| formula | symmetry | functional | result |
|---|---|---|---|
| cubic Ti4P3 | I-43d, No. 220 | DFT (r2SCAN) | states at the Fermi level per eV per atom of its element (Ti 3d) 0.93; states at the Fermi level per eV per atom of its element (P 3p) 0.11 |
| trigonal TiZrSbAs | P-3m1, No. 164 | DFT (r2SCAN) | states at the Fermi level per eV per atom of its element (Zr 4d) 0.60; states at the Fermi level per eV per atom of its element (Ti 3d) 0.69; states at the Fermi level per eV per atom of its element (Sb 5s) 0.005; states at the Fermi level per eV per atom of its element (Sb 5p) 0.048; states at the Fermi level per eV per atom of its element (As 4s) 0.001; states at the Fermi level per eV per atom of its element (As 4p) 0.027 |
| orthorhombic MnNi2Ge | Cmcm, No. 63 | DFT (r2SCAN) | states at the Fermi level per eV per atom of its element (Ni 3d) 0.30; states at the Fermi level per eV per atom of its element (Mn 3d) 0.16; states at the Fermi level per eV per atom of its element (Ge 4s) 0.050; states at the Fermi level per eV per atom of its element (Ge 4p) 0.24 |
| tetragonal TaTi2Zr | P4/mmm, No. 123 | DFT (r2SCAN) | states at the Fermi level per eV per atom of its element (Zr 4d) 0.79; states at the Fermi level per eV per atom of its element (Ti 3d) 0.81; states at the Fermi level per eV per atom of its element (Ta 5d) 0.42 |
| Mg3RhIn | Cmcm | DFT (r2SCAN) | states at the Fermi level per eV per atom of its element (Rh 4d) 0.35; states at the Fermi level per eV per atom of its element (In 5s) 0.036; states at the Fermi level per eV per atom of its element (In 5p) 0.66 |
| monoclinic Sn6PdRh | C2/m, No. 12 | DFT (r2SCAN) | states at the Fermi level per eV per atom of its element (Rh 4d) 0.32; states at the Fermi level per eV per atom of its element (Pd 4d) 0.15; states at the Fermi level per eV per atom of its element (Sn 5s) 0.058; states at the Fermi level per eV per atom of its element (Sn 5p) 0.21 |
| orthorhombic Zn3CuPd | Pnma, No. 62 | DFT (r2SCAN) | states at the Fermi level per eV per atom of its element (Pd 4d) 0.16; states at the Fermi level per eV per atom of its element (Cu 3d) 0.075; states at the Fermi level per eV per atom of its element (Zn 3d) 0.006 |
| monoclinic Pt6Ca2As | C2/m, No. 12 | DFT (r2SCAN) | states at the Fermi level per eV per atom of its element (Ca 3d) 0.15; states at the Fermi level per eV per atom of its element (Pt 5d) 0.41; states at the Fermi level per eV per atom of its element (As 4s) 0.12; states at the Fermi level per eV per atom of its element (As 4p) 0.35 |
| trigonal IrAlPdO6 | P-31c, No. 163 | DFT (r2SCAN) | states at the Fermi level per eV per atom of its element (Pd 4d) 0.42; states at the Fermi level per eV per atom of its element (Al 3p) 0.011; states at the Fermi level per eV per atom of its element (Ir 5d) 0.78; states at the Fermi level per eV per atom of its element (O 2p) 0.26 |
| tetragonal PdIrAs | P4/nmm, No. 129 | DFT (r2SCAN) | states at the Fermi level per eV per atom of its element (Ir 5d) 0.11; states at the Fermi level per eV per atom of its element (Pd 4d) 0.13; states at the Fermi level per eV per atom of its element (As 4s) 0.020; states at the Fermi level per eV per atom of its element (As 4p) 0.089 |
| Pd6PtZn5 | Immm | DFT (r2SCAN) | states at the Fermi level per eV per atom of its element (Pd 4d) 0.17; states at the Fermi level per eV per atom of its element (Pt 5d) 0.47; states at the Fermi level per eV per atom of its element (Zn 3d) 0.008 |
| monoclinic Sn3Pd7 | C2/m, No. 12 | DFT (r2SCAN) | states at the Fermi level per eV per atom of its element (Pd 4d) 0.33; states at the Fermi level per eV per atom of its element (Sn 5s) 0.074; states at the Fermi level per eV per atom of its element (Sn 5p) 0.47 |
| tetragonal Rh3MnLa2Sb4 | P-4m2, No. 115 | DFT (r2SCAN) | states at the Fermi level per eV per atom of its element (La 5d) 0.43; states at the Fermi level per eV per atom of its element (La 4f) 0.095; states at the Fermi level per eV per atom of its element (Mn 3d) 0.51; states at the Fermi level per eV per atom of its element (Rh 4d) 0.45; states at the Fermi level per eV per atom of its element (Sb 5s) 0.036; states at the Fermi level per eV per atom of its element (Sb 5p) 0.25 |
| orthorhombic VY3B7 | Cmcm, No. 63 | DFT (r2SCAN) | states at the Fermi level per eV per atom of its element (Y 4d) 0.43; states at the Fermi level per eV per atom of its element (V 3d) 0.77; states at the Fermi level per eV per atom of its element (B 2p) 0.11 |
| monoclinic Al2V3 | C2/c, No. 15 | DFT (r2SCAN) | states at the Fermi level per eV per atom of its element (V 3d) 1.16; states at the Fermi level per eV per atom of its element (Al 3p) 0.12 |
| orthorhombic SnGaY2Ge | Pmmn, No. 59 | DFT (r2SCAN) | states at the Fermi level per eV per atom of its element (Ge 4p) 0.23 |